DFT results

A self-trapped hole (STH) in quartz-type boron arsenate (#152) was studied in r²SCAN, where its trapping energy equals 0.77 eV, its level above valence band equals 2.06 eV, its distortion energy equals 1.29 eV and its hopping barrier equals 0.37 eV.
A self-trapped electron in MgCd3Se4 (P-43m) was studied in r²SCAN+rVV10 (remark: no self-trapped carrier was found), where its trapping energy equals 0.00 eV.
A self-trapped hole (STH) in dehydroxylated pyrophyllite (Al2Si4O11) was studied in r²SCAN+rVV10, where its trapping energy equals 1.14 eV, its level above valence band equals 2.42 eV, its distortion energy equals 1.28 eV and its hopping barrier equals 0.43 eV.
Within r²SCAN, electron self-trapping in brownmillerite-type Sr2In2O5 (remark: no self-trapped carrier was found) is found to have a trapping energy of 0.00 eV.
Within r²SCAN, a self-trapped electron in SrNH (Pnma) (remark: no self-trapped carrier was found) is found to have a trapping energy of 0.00 eV.
A self-trapped electron in Ba2SrO3 (Immm) was studied in r²SCAN (remark: no self-trapped carrier was found), where its trapping energy equals 0.00 eV.
Within r²SCAN, a self-trapped hole (STH) in orthorhombic Sr2ScGaO5 (#46) is found to have a trapping energy of 0.45 eV, a level above valence band of 1.59 eV and a distortion energy of 1.14 eV.
Within r²SCAN+rVV10, a self-trapped hole (STH) in hexagonal Cs2Ni3S4 (#194) is found to have a trapping energy of 0.08 eV, a level above valence band of 0.31 eV and a distortion energy of 0.23 eV.
Within r²SCAN, a self-trapped electron in Cu2ZnSiS4 (Pc) (remark: no self-trapped carrier was found) is found to have a trapping energy of 0.00 eV.
Within r²SCAN, electron self-trapping in tetragonal thorium oxyselenide (#129) (remark: no self-trapped carrier was found) is found to have a trapping energy of 0.00 eV.
A self-trapped hole (STH) in monoclinic C2H5NaO6P2Zn (#14) was studied in r²SCAN+rVV10, where its trapping energy equals 1.23 eV, its level above valence band equals 3.02 eV and its distortion energy equals 1.79 eV.
A self-trapped electron in TiGeTe6 (C2/m) was studied in r²SCAN+rVV10 (remark: no self-trapped carrier was found), where its trapping energy equals 0.00 eV.